Computed values

DFT-r2SCAN gives trigonal In$_{3}$La$_{9}$O$_{2}$ (No. 164) a largest atomic moment of 0.14 μB, a magnetisation of 0.00 T, a size of the spin polarisation at Fermi level of 0.00 % and a lead of parallel spins over the best other order of -24 meV per magnetic atom.
DFT-r2SCAN predicts that tetragonal CoS (No. 136) has a largest atomic moment of 2.12 μB, a magnetisation of 0.00 T and a lead of parallel spins over the best other order of -202 meV per magnetic atom.
DFT-r2SCAN gives Sr4ZnFeN4 (C2/m) a largest atomic moment of 2.40 μB, a magnetisation of 0.00 T and a lead of parallel spins over the best other order of -126.8 meV per magnetic atom.
r²SCAN+U predicts that triclinic Fe$_{4}$O$_{9}$Ti$_{2}$ (No. 1) (remark: the magnetic order is undecided) has a largest atomic moment of 3.92 μB, a magnetisation of 0.59 T and a lead of parallel spins over the best other order of -97 meV per magnetic atom.
DFT-r2SCAN gives rhombohedral Gd$_{4}$S$_{3}$Si (No. 166) a largest atomic moment of 7.05 μB, a magnetisation of 0.00 T, a size of the spin polarisation at Fermi level of 0.00 % and a lead of parallel spins over the best other order of -31 meV per magnetic atom.
DFT-r2SCAN predicts that orthorhombic Al$_{2}$B$_{2}$Fe$_{3}$ (No. 65) (remark: the magnetic order is undecided) has a largest atomic moment of 1.78 μB, a magnetisation of 0.00 T, a size of the spin polarisation at Fermi level of 0.00 % and a lead of parallel spins over the best other order of -1 meV per magnetic atom.
r²SCAN+rVV10 predicts that tetragonal As$_{4}$FeOY$_{4}$ (No. 107) has a largest atomic moment of 2.86 μB, a magnetisation of 0.00 T, a size of the spin polarisation at Fermi level of 0.00 % and a lead of parallel spins over the best other order of -301 meV per magnetic atom.
DFT-r2SCAN predicts that orthorhombic As$_{3}$CoFe$_{2}$Na$_{3}$ (No. 59) has a largest atomic moment of 2.99 μB and a magnetisation of 0.00 T.
DFT-r2SCAN predicts that tetragonal FeGa$_{2}$Sn (No. 129) has a largest atomic moment of 2.70 μB, a magnetisation of 0.42 T, a size of the spin polarisation at Fermi level of 10 % and a lead of parallel spins over the best other order of 8 meV per magnetic atom.
r²SCAN+U gives monoclinic LiVF$_{5}$·H$_{2}$O (No. 5) (remark: the magnetic order is undecided) a largest atomic moment of 0.77 μB, a magnetisation of 0.10 T and a lead of parallel spins over the best other order of 0.0 meV per magnetic atom.
r²SCAN+rVV10 gives monoclinic AgBr$_{6}$GdNa$_{2}$ (No. 14) (remark: the magnetic order is undecided) a largest atomic moment of 6.96 μB, a magnetisation of 0.29 T and a lead of parallel spins over the best other order of 0.0 meV per magnetic atom.
r²SCAN+rVV10 predicts that triclinic BaC$_{2}$W (No. 1) (remark: the magnetic order is undecided) has a largest atomic moment of 0.11 μB, a magnetisation of 0.00 T and a size of the spin polarisation at Fermi level of 1 %.
DFT-r2SCAN predicts that monoclinic MnS$_{2}$Sc$_{2}$Se$_{2}$ (No. 8) has a largest atomic moment of 4.30 μB, a magnetisation of 0.00 T and a lead of parallel spins over the best other order of -16 meV per magnetic atom.
DFT-r2SCAN predicts that In2V3Mo6S18 (P-1) has a largest atomic moment of 1.20 μB, a magnetisation of 0.02 T and a size of the spin polarisation at Fermi level of 38 %.
r²SCAN+U gives Al2Ti3O5 (P21/m) a largest atomic moment of 0.83 μB and a magnetisation of 0.00 T.
DFT-r2SCAN predicts that orthorhombic NiO$_{8}$RuSr$_{4}$ (No. 65) (remark: the magnetic order is undecided) has a largest atomic moment of 1.57 μB, a magnetisation of 0.25 T, a size of the spin polarisation at Fermi level of 100 % and a lead of parallel spins over the best other order of 1 meV per magnetic atom.
DFT-r2SCAN gives orthorhombic Dy$_{2}$GaSi (No. 38) (remark: 4f moments left out; the magnetic order is undecided) a largest atomic moment of 0.09 μB, a magnetisation of 0.00 T, a size of the spin polarisation at Fermi level of 0.00 % and a lead of parallel spins over the best other order of -11 meV per magnetic atom.